Computed values

V₂Sb(PO₄)₃ (space group #15) / r2SCAN+U / volume: 12.9 Å³ per atom
La2CuSnSe5 (space group Cmc21) / r2SCAN+rVV10 / volume: 24.6 Å³ per atom
Ca8Sb5S (space group I-4) / r2SCAN+rVV10 / volume: 28.9 Å³ per atom
Ta₀.₅Sb₁.₅O₅ (space group #15), random solid solution / DFT-r2SCAN / volume: 11.6 Å³ per atom
ZrTe₁.₄₈₁Se₀.₅₁₉ (space group #164), random solid solution / r2SCAN+rVV10 / volume: 29.9 Å³ per atom
zirconium titanate (space group #11), 4/4 superlattice / DFT-HSE06 / volume: 12.9 Å³ per atom
Cs2HfCl2F4 (space group C2/m) / r2SCAN+rVV10 / volume: 23.7 Å³ per atom
BaSr₂In₃Sn₃H₃ (space group #146) / DFT-r2SCAN / volume: 25.5 Å³ per atom